Hf6FeGe2 (space group P-62m); r²SCAN; occupation n_4p per Ge atom 3.1; barycentre of the filled part of the Ge 4p band referenced to the Fermi energy -2.95 eV
C14H34N12O12S4 (space group P-1, No. 2); r2SCAN+rVV10; occupation n_2p per N atom 4.2; N 2p-band center vs. VBM (occupied states) -5.11 eV; occupation n_3p per S atom 1.4; S 3p-band center vs. VBM (occupied states) -6.39 eV
Ga2RhNiCa (space group I-4m2, No. 119); r²SCAN; occupation n_4p per Ga atom 2.5; barycentre of the filled part of the Ga 4p band referenced to the Fermi energy -2.79 eV
Sn4IrRh2 (space group C2/m, No. 12); r²SCAN; occupation n_4d per Rh atom 8.5; barycentre of the filled part of the Rh 4d band referenced to the Fermi energy -2.41 eV; occupation n_5d per Ir atom 8.2; barycentre of the filled part of the Ir 5d band referenced to the Fermi energy -2.84 eV; occupation n_5s per Sn atom 1.5; barycentre of the filled part of the Sn 5s band referenced to the Fermi energy -7.41 eV